DFT results

| Compound | Space group | Theory | Result |
|---|---|---|---|
| C16H8O3 | P-1 | r2SCAN+rVV10 | average net Bader charge per C atom 0.17 e; average net Bader charge per H atom 0.09 e; average net Bader charge per O atom -1.17 e |
| Li2MgN2H2 | Pbcn | r2SCAN | average net Bader charge per Li atom 0.87 e; average net Bader charge per Mg atom 1.68 e; average net Bader charge per N atom -1.98 e; average net Bader charge per H atom 0.27 e |
| C14H15N3S | P-1 | r2SCAN+rVV10 | average net Bader charge per C atom 0.11 e; average net Bader charge per H atom 0.11 e; average net Bader charge per N atom -1.02 e; average net Bader charge per S atom -0.07 e |
| C9H10N4O | P-1 | r2SCAN+rVV10 | average net Bader charge per C atom 0.52 e; average net Bader charge per H atom 0.20 e; average net Bader charge per O atom -1.16 e; average net Bader charge per N atom -1.37 e |
| Ba2Pd6GaSi | C2/m | r2SCAN | average net Bader charge per Ba atom 1.32 e; average net Bader charge per Pd atom -0.60 e; average net Bader charge per Ga atom 0.29 e; average net Bader charge per Si atom 0.65 e |
| Cs2PdI2Cl4 | I4/mmm | r2SCAN+rVV10 | average net Bader charge per Cs atom 0.87 e; average net Bader charge per Pd atom 0.69 e; average net Bader charge per I atom -0.09 e; average net Bader charge per Cl atom -0.56 e |
| Mo2O3(PO4)2 | P21/m | r2SCAN | average net Bader charge per Mo atom 2.93 e; average net Bader charge per P atom 3.91 e; average net Bader charge per O atom -1.24 e |
| cadmium tetraiodomercurate | P-4m2 | r2SCAN+rVV10 | average net Bader charge per Hg atom 0.45 e; average net Bader charge per Cd atom 0.82 e; average net Bader charge per I atom -0.32 e |
| K3TmY2S6 | C2/m | r2SCAN+rVV10 | average net Bader charge per K atom 0.80 e; average net Bader charge per Tm atom 1.99 e; average net Bader charge per Y atom 2.04 e; average net Bader charge per S atom -1.41 e |
| Ag3SbCl8 | C222 | r2SCAN+rVV10 | average net Bader charge per Ag atom 0.61 e; average net Bader charge per Sb atom 2.31 e; average net Bader charge per Cl atom -0.52 e |
| La2Al3Ge | P-6m2 | r2SCAN | average net Bader charge per La atom 1.37 e; average net Bader charge per Ge atom -2.19 e |
| Hf4ZnN2 | Cmcm | r2SCAN | average net Bader charge per Hf atom 1.43 e; average net Bader charge per Zn atom -1.70 e; average net Bader charge per N atom -2.01 e |
| Sc6PdGa5 | Cmmm | r2SCAN | average net Bader charge per Sc atom 1.44 e; average net Bader charge per Pd atom -1.65 e; average net Bader charge per Ga atom -1.40 e |
| Ti6InBi | Amm2 | r2SCAN | average net Bader charge per Ti atom 0.52 e; average net Bader charge per In atom -1.52 e; average net Bader charge per Bi atom -1.62 e |
| Y2CuZn | P4/mmm | r2SCAN | average net Bader charge per Y atom 1.50 e; average net Bader charge per Cu atom -1.57 e; average net Bader charge per Zn atom -1.43 e |
| AuNb2Te4 | C2/m | r2SCAN+rVV10 | average net Bader charge per Au atom -0.15 e; average net Bader charge per Nb atom 1.01 e; average net Bader charge per Te atom -0.47 e |
| cesium oxalate | P2_1/c | r2SCAN | average net Bader charge per Cs atom 0.90 e; average net Bader charge per C atom 1.71 e; average net Bader charge per O atom -1.31 e |
| V3Al2N | P4_132 | r2SCAN | average net Bader charge per V atom 0.71 e; average net Bader charge per N atom -1.70 e |
| Ba2Zn5Ge | Cmcm | r2SCAN | average net Bader charge per Ba atom 1.18 e; average net Bader charge per Zn atom -0.25 e; average net Bader charge per Ge atom -1.08 e |
| Ag2Cu3F8 | P-1 | r2SCAN+U | average net Bader charge per Ag atom 0.82 e; average net Bader charge per Cu atom 1.42 e; average net Bader charge per F atom -0.74 e |
| CaAu3Zn2 | Cmcm | r2SCAN | average net Bader charge per Ca atom 1.51 e; average net Bader charge per Au atom -0.76 e; average net Bader charge per Zn atom 0.39 e |
| CaLa5Al3 | P63/mcm | r2SCAN | average net Bader charge per Ca atom 1.21 e; average net Bader charge per La atom 0.82 e; average net Bader charge per Al atom -1.77 e |
| ScCr2Pd9 | P4/mmm | r2SCAN | average net Bader charge per Sc atom 1.67 e; average net Bader charge per Cr atom 1.01 e; average net Bader charge per Pd atom -0.41 e |
| MgCd4Te5 | I-4m2 | r2SCAN+rVV10 | average net Bader charge per Mg atom 1.60 e; average net Bader charge per Cd atom 0.61 e; average net Bader charge per Te atom -0.81 e |
| HfNi11P | C2/m | r2SCAN | average net Bader charge per Hf atom 1.87 e; average net Bader charge per Ni atom -0.13 e; average net Bader charge per P atom -0.44 e |
| Ba2LuAuO6 | Fm-3m | r2SCAN | average net Bader charge per Ba atom 1.59 e; average net Bader charge per Lu atom 2.18 e; average net Bader charge per Au atom 1.73 e; average net Bader charge per O atom -1.18 e |
| Y2IrZn16 | R3m | r2SCAN | average net Bader charge per Y atom 1.66 e; average net Bader charge per Ir atom -1.23 e; average net Bader charge per Zn atom -0.13 e |
| NiTa4Te4 | Pbam | r2SCAN+rVV10 | average net Bader charge per Ni atom -1.13 e; average net Bader charge per Ta atom 1.02 e; average net Bader charge per Te atom -0.74 e |
| TiVZn6 | P-6m2 | r2SCAN | average net Bader charge per Ti atom 1.23 e; average net Bader charge per V atom 0.87 e; average net Bader charge per Zn atom -0.35 e |
| Cu2TeS | P-4m2 | r2SCAN | average net Bader charge per Cu atom 0.43 e; average net Bader charge per Te atom -0.10 e; average net Bader charge per S atom -0.76 e |
| RbTiIO6 | P312 | r2SCAN | average net Bader charge per Rb atom 0.92 e; average net Bader charge per Ti atom 2.35 e; average net Bader charge per I atom 3.62 e; average net Bader charge per O atom -1.15 e |
| Ca2Pd2Pt2As3 | I-4m2 | r2SCAN | average net Bader charge per Ca atom 1.47 e; average net Bader charge per Pd atom -0.28 e; average net Bader charge per Pt atom -0.82 e; average net Bader charge per As atom -0.25 e |